SrNiO3 (P-3c1) was studied in r2SCAN+U, where its magnetic moment equals 0.00 μB per formula unit. monoclinic silver indium tungstate (P2/c, No. 13) was studied in HSE06, where its magnetic moment equals 0.00 μB per formula unit. hexagonal Mn$_{3}$Pb (P6$_{3}$/mmc, No. 194) was studied in LDA (remark: another spin order may be lower), where its magnetic moment equals 10.74 μB per formula unit. tetragonal KTlI$_{2}$ (P4/mmm, No. 123) was studied in r2SCAN+rVV10, where its magnetic moment equals 0.00 μB per formula unit. monoclinic Ca$_{5}$(BO$_{3}$)$_{3}$F (Cm, No. 8) was studied in r²SCAN, where its magnetic moment equals 0.00 μB per formula unit. SiP (P63/mmc) was studied in r2SCAN+rVV10, where its magnetic moment equals 0.00 μB per formula unit. Within r2SCAN+rVV10, monoclinic cesium tungstate (C2/m, No. 12) is found to have a magnetic moment of 0.00 μB per formula unit. hexagonal MgRh$_{6}$SiAs$_{3}$ (P-6m2, No. 187) was studied in r²SCAN, where its magnetic moment equals 0.00 μB per formula unit. Within r²SCAN, tetragonal sodium manganese dioxide (I4$_{1}$/a, No. 88) is found to have a magnetic moment of 0.00 μB per formula unit. SmYCo (Immm) was studied in SOGGA (remark: doubtful; another spin order may be lower), where its magnetic moment equals 5.96 μB per formula unit. orthorhombic CePt (Cmcm, No. 63) was studied in revPBE+D3, where its magnetic moment equals 0.5 μB per formula unit. Within r²SCAN, TiTaRu2 (Fm-3m) is found to have a magnetic moment of 0.00 μB per formula unit. tetragonal CsNa$_{2}$TaP$_{8}$ (P4/nnc, No. 126) was studied in r2SCAN+rVV10, where its magnetic moment equals 0.00 μB per formula unit. Within PW91+SOC, rock-salt chromium mononitride (remark: not the ground state) is found to have a magnetic moment of 2.42 μB per formula unit. Within GGA-PBEsol, orthorhombic iron(II) selenate (Cmcm, No. 63) (remark: not the ground state) is found to have a magnetic moment of 2.08 μB per formula unit. Within r²SCAN, rhombohedral B$_{4}$C$_{3}$ (R-3m, No. 166) is found to have a magnetic moment of 0.00 μB per formula unit. Within HSEsol, orthorhombic AgNiCoO$_{4}$ (Pna2$_{1}$, No. 33) is found to have a magnetic moment of 0.00 μB per formula unit. Within GGA-PBEsol, orthorhombic Fe$_{7}$Pt (Cmmm, No. 65) (remark: another spin order may be lower) is found to have a magnetic moment of 18.49 μB per formula unit. kukharenkoite-(Ce) (Ba$_{2}$Ce(CO$_{3}$)$_{3}$F) was studied in r2SCAN+U, where its magnetic moment equals 1.00 μB per formula unit. Within r²SCAN, orthorhombic ZnScCrS$_{4}$ (Imma, No. 74) is found to have a magnetic moment of 0.00 μB per formula unit. Within TASK, NdBr3 (Cmcm) (remark: other calculations of this phase find no net moment) is found to have a magnetic moment of 3.0 μB per formula unit. bixbyite yttria was studied in HSE06, where its magnetic moment equals 0.00 μB per formula unit. tetragonal Th$_{2}$O$_{2}$Te$_{3}$ (P4mm, No. 99) was studied in r2SCAN+rVV10, where its magnetic moment equals 0.00 μB per formula unit. monoclinic SrNi$_{2}$S$_{3}$O$_{9}$ (P2$_{1}$, No. 4) was studied in r²SCAN, where its magnetic moment equals 0.00 μB per formula unit.